Calculated properties

Compound  Theory  Site-resolved spin magnetic moment of Cr [Bohr magnetons]  measured
monoclinic CrS  revTPSS  3.00  ordered moment 3.4 μB (monoclinic, for Cr, neutron diffraction)